DFT results

At the r2SCAN level, rhombohedral Cr8Ta3Ti [No. 160] shows a C11 of 373 GPa, a C12 of 190 GPa, a C13 of 182 GPa, a C33 of 380 GPa, a C44 of 84.8 GPa and a C14 of -11.1 GPa.